Computed values

GeTeSe (space group #11) | r²SCAN+rVV10 | unit cell volume 161.5 Å³ | number of atoms in the cell 6
SrRe4P2 (space group Cmmm) | r2SCAN meta-GGA | unit-cell volume 236.6 Å³ | number of atoms in the cell 14
NaLiS (space group P4/nmm) | r²SCAN+rVV10 | cell volume V 112.9 Å³ | number of atoms in the cell 6
ZnGaBO4 (space group R3) | r2SCAN meta-GGA | conventional cell volume (hexagonal axes) 1338 Å³ | number of formula units Z 18
TaTiW4 (space group #12) | EAM (force field) | cell volume (12 atoms) 196.7 Å³ | volume per atom 16.39 Å³
HfTiN (space group #65) | optB88-vdW | volume of the conventional unit cell 167.6 Å³ | number of formula units Z 4
Ni6MoSi6 (space group #191) | DFT (PBE) | cell volume V 155.0 Å³ | number of formula units Z 1 | volume per atom 11.92 Å³
LaSi (space group #63) | DFT (PBEsol) | cell volume V 197.8 Å³ | number of formula units Z 4 | volume per atom 24.73 Å³
HfTaNi (space group P4/mbm) | r2SCAN meta-GGA | volume of the conventional unit cell 197.3 Å³ | number of formula units Z 4
CuMnCl5 (space group C2/c) | r²SCAN+U+rVV10 | unit-cell volume 634.2 Å³ | number of formula units Z 4
Bi6Se2S4Te3 (space group #8) | r²SCAN+D3(BJ) | unit cell volume (Z = 2) 884.7 Å³ | volume per atom 29.49 Å³
Ta3Sn (space group #194) | DFT (PBE) | unit-cell volume 153.8 Å³ | number of formula units Z 2